Computed values

With r²SCAN, we obtain for Hf2V4Fe3C3 [C2/c] a density of states at the Fermi level with spin-orbit coupling of 0.55 per eV per atom and a SOC-corrected cohesive energy of 6.10 eV per atom.

Calculations on monoclinic RhPtTe4 [P2/m] with r2SCAN+rVV10 yield a density of states at the Fermi level with spin-orbit coupling of 0.26 per eV per atom.

Calculations on tetragonal AlPt5Fe4 [P4/mmm] with r²SCAN yield a density of states at the Fermi level with spin-orbit coupling of 0.50 per eV per atom and a SOC-corrected cohesive energy of 5.24 eV per atom.

Calculations on Hf2TiZn3 [P4/mmm] with r²SCAN yield a density of states at the Fermi level with spin-orbit coupling of 0.25 per eV per atom and a SOC-corrected cohesive energy of 3.75 eV per atom.

With r2SCAN+rVV10, we obtain for Sr3Pd2Sb3 [Cmcm] a density of states at the Fermi level with spin-orbit coupling of 0.28 per eV per atom.

Calculations on orthorhombic CoHf3N [Cmcm] with r²SCAN yield a density of states at the Fermi level with spin-orbit coupling of 0.36 per eV per atom and a SOC-corrected cohesive energy of 6.51 eV per atom.

With r²SCAN, we obtain for cubic double perovskite OsCaBa2O6 a density of states at the Fermi level with spin-orbit coupling of 0.47 per eV per atom.

Calculations on tetragonal Cu2Rh5La2Sb [P4/mbm] with r²SCAN yield a density of states at the Fermi level with spin-orbit coupling of 0.68 per eV per atom.

With r²SCAN, we obtain for Gd3YC2Te2 [P3m1] a density of states at the Fermi level with spin-orbit coupling of 0.11 per eV per atom.

Calculations on monoclinic AlAuMgCa [C2/m] with r²SCAN yield a density of states at the Fermi level with spin-orbit coupling of 0.39 per eV per atom.

With r²SCAN, we obtain for Hf3NiCu2Al3 [P-62m] a density of states at the Fermi level with spin-orbit coupling of 0.39 per eV per atom and a SOC-corrected cohesive energy of 5.12 eV per atom.

Calculations on rhombohedral Au2PdSr [R-3m] with r²SCAN yield a density of states at the Fermi level with spin-orbit coupling of 0.29 per eV per atom.

Calculations on monoclinic Bi4Au3 [C2/m] with r2SCAN+rVV10 yield a density of states at the Fermi level with spin-orbit coupling of 0.45 per eV per atom.

With r²SCAN, we obtain for hexagonal In3AuIr2Y3 [P-62m] a density of states at the Fermi level with spin-orbit coupling of 0.76 per eV per atom.

Calculations on tetragonal PtIrBa2N [P4/mmm] with r2SCAN+rVV10 yield a density of states at the Fermi level with spin-orbit coupling of 0.22 per eV per atom.

With r²SCAN, we obtain for tetragonal Ir2WTa [P4/mmm] a density of states at the Fermi level with spin-orbit coupling of 0.63 per eV per atom and a SOC-corrected cohesive energy of 7.45 eV per atom.

With r²SCAN, we obtain for SrAu9Sn2 [R-3m] a density of states at the Fermi level with spin-orbit coupling of 0.31 per eV per atom.

Calculations on tetragonal Pt11Zr9 [I4/m] with r²SCAN yield a density of states at the Fermi level with spin-orbit coupling of 0.57 per eV per atom and a SOC-corrected cohesive energy of 6.42 eV per atom.

With r²SCAN, we obtain for monoclinic In2ZnIr2 [C2/c] a density of states at the Fermi level with spin-orbit coupling of 0.40 per eV per atom.

Calculations on Sc12Co6Bi [Im-3] with r²SCAN yield a density of states at the Fermi level with spin-orbit coupling of 0.39 per eV per atom.

Calculations on tetragonal AlPt5P [P4/mmm] with r²SCAN yield a density of states at the Fermi level with spin-orbit coupling of 0.13 per eV per atom and a SOC-corrected cohesive energy of 5.29 eV per atom.

Calculations on HgTl2Te [R-3m] with r2SCAN+rVV10 yield a density of states at the Fermi level with spin-orbit coupling of 0.005 per eV per atom.

Calculations on IrInGe [Pnma] with r²SCAN yield a density of states at the Fermi level with spin-orbit coupling of 0.41 per eV per atom.

Calculations on monoclinic Al2Au6Ge [C2/m] with r²SCAN yield a density of states at the Fermi level with spin-orbit coupling of 0.28 per eV per atom.

With r²SCAN, we obtain for Ba2AuIn5 [Cmcm] a density of states at the Fermi level with spin-orbit coupling of 0.36 per eV per atom.

With r²SCAN, we obtain for rhombohedral Pt6Ni3LaCa2 [R-3m] a density of states at the Fermi level with spin-orbit coupling of 0.62 per eV per atom and a SOC-corrected cohesive energy of 5.15 eV per atom.

With r²SCAN, we obtain for monoclinic Pt2LaSb2 [P2_1/m] a density of states at the Fermi level with spin-orbit coupling of 0.34 per eV per atom.

With r²SCAN, we obtain for monoclinic Pt7Sm3Sb4 [C2/m] a density of states at the Fermi level with spin-orbit coupling of 0.42 per eV per atom.

Calculations on tetragonal Sn4Zn3IrSr2 [P-4m2] with r²SCAN yield a density of states at the Fermi level with spin-orbit coupling of 0.45 per eV per atom.

With r²SCAN, we obtain for orthorhombic Cu4Pt3Ni [Immm] a density of states at the Fermi level with spin-orbit coupling of 0.61 per eV per atom and a SOC-corrected cohesive energy of 4.57 eV per atom.

Calculations on tetragonal SnPd5Mg4 [P4/mmm] with r²SCAN yield a density of states at the Fermi level with spin-orbit coupling of 0.36 per eV per atom.

With r²SCAN, we obtain for orthorhombic Ga4HfSc [Immm] a density of states at the Fermi level with spin-orbit coupling of 0.27 per eV per atom.